First-principles data

Compound, Symmetry, Theory, Result
Sc4Co2PtZn, R-3m, r²SCAN, magnitude of the Co spin magnetic moment with spin-orbit coupling 1.50 Bohr magnetons
RhCdBi2O6, "R3, no. 146", r²SCAN, magnitude of the Rh spin magnetic moment with spin-orbit coupling 0.34 Bohr magnetons; total spin magnetization with SOC 0.96 μB per formula unit
SnVTi2, "P4/mmm, no. 123", r²SCAN, magnitude of the Ti spin magnetic moment with spin-orbit coupling 0.53 Bohr magnetons; magnitude of the V spin magnetic moment with spin-orbit coupling 1.43 Bohr magnetons
Hf2ZrFe4Si4, Immm, r²SCAN, magnitude of the Fe spin magnetic moment with spin-orbit coupling 2.19 Bohr magnetons
Au3Pd6V, "P2_1/m, no. 11", r²SCAN, magnitude of the V spin magnetic moment with spin-orbit coupling 1.45 Bohr magnetons; total spin magnetization with SOC 1.63 μB per formula unit
TaNi3S4, P-43m, r²SCAN, magnitude of the Ni spin magnetic moment with spin-orbit coupling 0.82 Bohr magnetons; total spin magnetization with SOC 2.99 μB per formula unit
NpNaI4, "C2/m, no. 12", r²SCAN+rVV10, magnitude of the Np spin magnetic moment with spin-orbit coupling 3.70 Bohr magnetons; total spin magnetization with SOC 3.89 μB per formula unit
BiAgCsCl6, "C2, no. 5", r²SCAN+rVV10, magnitude of the Ag spin magnetic moment with spin-orbit coupling 0.40 Bohr magnetons
pyrochlore Ir2Gd2O7, -, r²SCAN, magnitude of the Gd spin magnetic moment with spin-orbit coupling 6.80 Bohr magnetons; total spin magnetization with SOC 14.94 μB per formula unit
double perovskite CrFeBi2O6, -, r²SCAN+U, magnitude of the Fe spin magnetic moment with spin-orbit coupling 3.93 Bohr magnetons; magnitude of the Cr spin magnetic moment with spin-orbit coupling 2.34 Bohr magnetons; total spin magnetization with SOC 2.00 μB per formula unit
FeFr2F6, "I4/mmm, no. 139", r²SCAN+U, magnitude of the Fe spin magnetic moment with spin-orbit coupling 3.27 Bohr magnetons; total spin magnetization with SOC 4.00 μB per formula unit
OsFrF6, "R-3, no. 148", r²SCAN, magnitude of the Os spin magnetic moment with spin-orbit coupling 1.37 Bohr magnetons
AuSe2Br6, P-1, r²SCAN+rVV10, magnitude of the Au spin magnetic moment with spin-orbit coupling 0.23 Bohr magnetons
CoIrSi, Pnma, r²SCAN, magnitude of the Co spin magnetic moment with spin-orbit coupling 1.44 Bohr magnetons; total spin magnetization with SOC 1.37 μB per formula unit
Bi2RhY, "I4/mmm, no. 139", r²SCAN+rVV10, magnitude of the Rh spin magnetic moment with spin-orbit coupling 0.45 Bohr magnetons; total spin magnetization with SOC 0.49 μB per formula unit
UPH, "P-6m2, no. 187", r²SCAN, magnitude of the U spin magnetic moment with spin-orbit coupling 1.48 Bohr magnetons; total spin magnetization with SOC 1.87 μB per formula unit
PuY2LaO8, "Cmmm, no. 65", r²SCAN, magnitude of the Pu spin magnetic moment with spin-orbit coupling 1.08 Bohr magnetons
KPb2IrO6, Pnnm, r²SCAN, magnitude of the Ir spin magnetic moment with spin-orbit coupling 0.53 Bohr magnetons
Am(H2SO4)2(HSO4)2, P-1, r²SCAN+rVV10, magnitude of the Am spin magnetic moment with spin-orbit coupling 6.16 Bohr magnetons; total spin magnetization with SOC 6.87 μB per formula unit
HgCu2SrBa2O6, "P4/mmm, no. 123", r²SCAN+U, magnitude of the Cu spin magnetic moment with spin-orbit coupling 0.55 Bohr magnetons
KRa2Ni2F9, R3m, r²SCAN+U, magnitude of the Ni spin magnetic moment with spin-orbit coupling 1.72 Bohr magnetons
V2CsI8, "P-1, no. 2", r²SCAN+U+rVV10, magnitude of the V spin magnetic moment with spin-orbit coupling 1.74 Bohr magnetons; total spin magnetization with SOC 3.09 μB per formula unit
MoTlH2Cl8, "P-1, no. 2", r²SCAN+U+rVV10, magnitude of the Mo spin magnetic moment with spin-orbit coupling 0.77 Bohr magnetons; total spin magnetization with SOC 1.00 μB per formula unit
Pu2Br2F3, "C2/m, no. 12", r²SCAN, magnitude of the Pu spin magnetic moment with spin-orbit coupling 4.62 Bohr magnetons
NpTlNa2Br6, "R3, no. 146", r²SCAN+rVV10, magnitude of the Np spin magnetic moment with spin-orbit coupling 3.63 Bohr magnetons; total spin magnetization with SOC 3.88 μB per formula unit
FeV3Hf2, "P6_3/mmc, no. 194", r²SCAN, magnitude of the V spin magnetic moment with spin-orbit coupling 0.63 Bohr magnetons; magnitude of the Fe spin magnetic moment with spin-orbit coupling 1.75 Bohr magnetons
Pu2CuTlO8, "Cmmm, no. 65", r²SCAN, magnitude of the Cu spin magnetic moment with spin-orbit coupling 0.63 Bohr magnetons; magnitude of the Pu spin magnetic moment with spin-orbit coupling 2.15 Bohr magnetons
CeAsTe, I4/mmm, r²SCAN+rVV10, magnitude of the Ce spin magnetic moment with spin-orbit coupling 0.72 Bohr magnetons
TaCs2I6, "Fm-3m, no. 225", r²SCAN+rVV10, magnitude of the Ta spin magnetic moment with spin-orbit coupling 0.68 Bohr magnetons; total spin magnetization with SOC 0.98 μB per formula unit
Sn2MnF6, "C2/c, no. 15", r²SCAN+U, magnitude of the Mn spin magnetic moment with spin-orbit coupling 4.19 Bohr magnetons; total spin magnetization with SOC 5.00 μB per formula unit
VNbHf, "Imma, no. 74", r²SCAN, magnitude of the V spin magnetic moment with spin-orbit coupling 1.26 Bohr magnetons
Yb(NO3)3, P21/c, r²SCAN+rVV10, magnitude of the Yb spin magnetic moment with spin-orbit coupling 0.82 Bohr magnetons